Calculated properties

formula  space group  system  functional  result
Rb<sub>2</sub>Cd<sub>3</sub>SnP<sub>4</sub>  Cm  -  r2SCAN+rVV10  computed band gap in the presence of spin-orbit coupling 0.00 eV
Te<sub>0.938</sub>Se<sub>0.062</sub>O<sub>3</sub>  R-3c  random substitutional alloy  HSE06  computed band gap in the presence of spin-orbit coupling 2.81 eV; computed minimum vertical gap between the valence and conduction bands 2.85 eV; computed bandgap bowing coefficient b 1.50 eV
YAuZn<sub>4</sub>  P-6m2  -  r2SCAN  computed band gap in the presence of spin-orbit coupling 0.00 eV
Cs<sub>2</sub>ThPuS<sub>4</sub>  P2/m  -  r2SCAN+rVV10  computed band gap in the presence of spin-orbit coupling 0.00 eV